First-principles data

## CdZn₂Se₃ (Imm2, No. 44)
DFT-r2SCAN results
unit-cell volume (12 atoms): 295.2 Å³
volume per atom: 24.60 Å³